DFT results

PET-OMat-S (machine-learned potential) run on cubic ZnGe2 (space group Fm-3m) finished: elastic constant C11 = 72.16 GPa, elastic constant C12 = 55.91 GPa, elastic constant C44 = -110.7 GPa
DFT (r2SCAN) run on tetragonal CaTaGe (space group P4/nmm) finished: bulk modulus = 68 GPa